r2SCAN run on LuFeBC (P4mm, #99) (remark: another spin order may be lower) finished: total spin moment per formula unit = 1.82 μB
r2SCAN+rVV10 run on RbLi₆TaO₆ (R3̄m, #166) finished: total spin moment per formula unit = 0.00 μB